Within r²SCAN+rVV10, ZnScInSe3 (zinc scandium indium selenide) (space group Cmcm) is found to have a splitting of the top two valence bands of 0.56 eV.

Within DFT (r2SCAN), Ag3AuS2 (silver gold sulfide) (space group I4_132) is found to have a splitting of the top two valence bands of 0.00 eV.

Within DFT (r2SCAN), AgTaO2(SeO3) (space group Pbcm) is found to have a splitting of the top two valence bands of 0.00 eV.

Within DFT (r2SCAN), orthorhombic potassium calcium fluoride (space group Pnma) is found to have a splitting of the top two valence bands of 0.00 eV.

Cu2ZrTeSe2 (space group C2/m) was studied in DFT (r2SCAN), where its splitting of the top two valence bands equals 0.19 eV.

Within DFT (r2SCAN), Sr2SF2 (space group P-3m1) is found to have a splitting of the top two valence bands of 0.00 eV.

Lu3AuO6 (lutetium gold oxide) (space group P-1) was studied in DFT (r2SCAN), where its splitting of the top two valence bands equals 0.12 eV.

RbNaPbO3 (rubidium sodium lead oxide) (space group C2/c) was studied in DFT (r2SCAN), where its splitting of the top two valence bands equals 0.00 eV.